tetragonal PdO in P42/mmc, at 10 GPa by DFT (PBEsol) (remark: doubtful) => linear CTE α$_{avg}$ (300 K) 3.761 ×10⁻⁶ K⁻¹, α$_{⊥c}$(300 K) 3.259 ×10⁻⁶ K⁻¹, α$_{c}$ at 300 K 4.765 ×10⁻⁶ K⁻¹ [experimental value: PdO (tetragonal, P42/mmc) at ambient pressure: linear thermal expansion coefficient = 7.7 10⁻⁶/K (along c, 293 to 1023 K), linear thermal expansion coefficient = 6.7 10⁻⁶/K (along a, 293 to 1023 K)]